DFT results

GGA-PBEsol gives VCu3 [P6_3/mmc, #194] (remark: not the ground state) a volume of the conventional unit cell (8 atoms) of 95.95 Å³ and a volume per atom of 11.99 Å³.
r2SCAN+rVV10 predicts that CsInBiH [P3m1, #156] has a unit cell volume of 130.2 Å³ and a number of atoms in the cell of 4.
r2SCAN meta-GGA gives In4Al2N3P3 [P3m1] a unit cell volume of 222.6 Å³ and a number of atoms in the cell of 12.
r2SCAN meta-GGA predicts that monoclinic WO3 [P2_1/c, #14] has a volume of the unit cell (32 atoms) of 429.1 Å³.
r2SCAN meta-GGA predicts that FeNi3 [P6_3/mmc, #194] has a conventional cell volume (Z = 2) of 86.56 Å³ and a volume per atom of 10.82 Å³.
HSE06 hybrid DFT gives Cu4Ge2TeSSe4 [Cm, #8] a cell volume V of 1063 Å³, a number of formula units Z of 4 and a volume per atom of 22.15 Å³.
r2SCAN meta-GGA gives YCo9Si4 [I4/mcm, #140] a unit cell volume of 674.8 Å³, a number of atoms in the cell of 56 and a volume per atom of 12.05 Å³.
r2SCAN+rVV10 predicts that Y3InGaN5 [R3m] has a unit cell volume (hexagonal axes) of 391.6 Å³ and a number of atoms in the cell of 30.